Simulation summary

Crystal & Space group & Method & Result \\
\hline
GdPt3Ge & P4mm & DFT-r2SCAN & conventional cell volume 93.90 Å³; number of atoms in the cell 5 \\
Al5Bi3Se3 & Pmm2 & DFT-PBEsol & conventional cell volume 326.7 Å³; number of formula units Z 1 \\
Hf5Zr3In2Bi2 & Imm2 & DFT-PBEsol & conventional cell volume 525.9 Å³; number of formula units Z 2 \\
CdTlAs3O6 & R3 & DFT-HSE06 & conventional cell volume (hexagonal axes, 33 atoms) 666.4 Å³ \\
SnPbSi6 & R3m & PET-MAD-S 1.6 (machine-learned potential) & conventional cell volume (hexagonal axes) 575.3 Å³; number of formula units Z 3; volume per atom 23.97 Å³ \\
CuAu-ordered InGaSb2 & P-4m2 & r2SCAN+rVV10 & conventional cell volume 125.9 Å³; number of atoms in the cell 4 \\
KMg4Sb3 & R-3m & PET-MAD-S 1.6 (machine-learned potential) & conventional cell volume (hexagonal axes) 723.7 Å³; number of formula units Z 3 \\
LaLuSe3 & C2/m & DFT-PBEsol & conventional cell volume 543.1 Å³; number of atoms in the cell 20 \\
Cs4Au7Sn2 & R-3m & DFT-r2SCAN & conventional cell volume (hexagonal axes, 39 atoms) 1235 Å³; volume per atom 31.66 Å³ \\
CoNiCu2 & Imm2 & DFT-PBEsol & conventional cell volume (Z = 2) 86.94 Å³ \\
ScInAlN3 & P3m1 & PET-OMat-S (machine-learned potential) & conventional cell volume 65.98 Å³; number of formula units Z 1 \\
CdNSe3 & R-3 & HSE06+D3(BJ) & conventional cell volume (hexagonal axes, 30 atoms) 599.5 Å³; volume per atom 19.98 Å³ \\
Ir2Co3 & I4/mmm & DFT-PBEsol & conventional cell volume 120.0 Å³; number of atoms in the cell 10 \\
GdCoSi & P4/nmm & DFT-r2SCAN & conventional cell volume 105.2 Å³; number of atoms in the cell 6; volume per atom 17.53 Å³ \\
Ni2GaAlS5 & P4/nmm & r2SCAN+rVV10 & conventional cell volume (18 atoms) 335.3 Å³ \\
Cu5Sn7 & I4mm & DFT-r2SCAN & conventional cell volume 487.0 Å³; number of formula units Z 2; volume per atom 20.29 Å³ \\
SnPb3Se2Te2 & Pm & rVV10 & conventional cell volume 265.7 Å³; number of atoms in the cell 8 \\
YC3O6H3 & R3m & vdW-DF-cx & conventional cell volume (hexagonal axes) 364.2 Å³; number of atoms in the cell 39 \\
NaScSTe & Cc & WC & conventional cell volume (Z = 4) 400.2 Å³; volume per atom 25.01 Å³ \\
VTe4 & P4/mcc & r2SCAN+rVV10 & conventional cell volume 295.0 Å³; number of atoms in the cell 10 \\
Cs2Ge2Se5 & P-43m & r2SCAN+rVV10 & conventional cell volume 724.3 Å³; number of atoms in the cell 18; volume per atom 40.24 Å³ \\
Zn2Sn3O8 & C2/m & DFT-r2SCAN & conventional cell volume 321.3 Å³; number of formula units Z 2 \\
Cu2SbCl & P3m1 & PBE+D3(BJ) & conventional cell volume 263.4 Å³; number of atoms in the cell 12; volume per atom 21.95 Å³ \\
CaEu & P-6m2 & DFT-PBE & conventional cell volume 84.52 Å³; number of atoms in the cell 2 \\
BaBi2O4 & Fd-3m & MACE-MPA-0 (machine-learned potential) & conventional cell volume (56 atoms) 1131 Å³ \\
zinc metaarsenite (ZnAs2O4) & P2_1/c & DFT-r2SCAN & conventional cell volume (Z = 4) 411.3 Å³ \\
wurtzite cadmium sulfide & P6_3mc & DFT-PBE & conventional cell volume 104.2 Å³; number of formula units Z 2; volume per atom 26.04 Å³ \\
CaYPd & I4mm & DFT-r2SCAN & conventional cell volume (Z = 2) 164.0 Å³ \\
HfV2C2 & Immm & DFT (LDA) & conventional cell volume 116.1 Å³; number of atoms in the cell 10; volume per atom 11.61 Å³ \\
ZrHf4Co & P4/mmm & DFT-PBEsol & conventional cell volume (6 atoms) 116.5 Å³ \\
CsUF6 & R-3 & DFT-PBEsol & conventional cell volume (hexagonal axes, 24 atoms) 477.0 Å³ \\
SnCdO2 & P2_1/m & PBE+D3(BJ) & conventional cell volume 137.5 Å³; number of formula units Z 2 \\